First-principles data

AuGaSe2 (space group C2) was studied in r²SCAN+rVV10, where its Se 4p-band center vs. VBM (occupied states) equals -3.07 eV. Within r²SCAN+rVV10, monoclinic Bi2Te2Se (space group P21/m) is found to have a Te 5p-band center vs. VBM (occupied states) of -2.02 eV, a 4p-projected electron count per Se site in the occupied bands of 4.4 and a Se 4p-band center vs. VBM (occupied states) of -2.46 eV. Within r²SCAN, orthorhombic Cd2GeAs4 (space group Pnma) is found to have an As 4s-band center vs. VBM (occupied states) of -11.00 eV, a 4p-projected electron count per As site in the occupied bands of 3.8 and an As 4p-band center vs. VBM (occupied states) of -3.18 eV. Within r²SCAN, trigonal La6TiGe2S14 (space group P3) is found to have a Ge 4s-band center vs. VBM (occupied states) of -11.38 eV, a 4p-projected electron count per Ge site in the occupied bands of 2.1, a 3p-projected electron count per S site in the occupied bands of 4.6 and a S 3p-band center vs. VBM (occupied states) of -3.56 eV.